* TaWMoS6 (Cm): rev-vdW-DF2 cell volume 327.0 Å³, number of formula units Z 2, volume per atom 18.16 Å³
* NbMoTi2O8 (C222): PBEsol unit cell volume (Z = 2) 288.0 Å³
* Ca4Ag4BiSb3 (Pm): SevenNet-l3i5 (machine-learned potential) cell volume V (12 atoms) 311.2 Å³
* RbGeCl3 (R-3): PBEsol (remark: doubtful: two programs disagree under PBEsol) cell volume (hexagonal axes) 1023 Å³, number of atoms in the cell 30
* Y3SbS6 (Cmc21): r2SCAN unit cell volume 961.6 Å³, number of atoms in the cell 40, volume per atom 24.04 Å³
* Mn3Al (Fm-3m): PBE (remark: not the ground state) volume of the unit cell 185.1 Å³, number of atoms in the cell 16
* HfZr2Se6 (P-31m): PBE+D3(BJ) volume of the unit cell 218.1 Å³, number of atoms in the cell 9
* ZrPt7Ge2 (I4/mmm): r2SCAN conventional cell volume (20 atoms) 329.0 Å³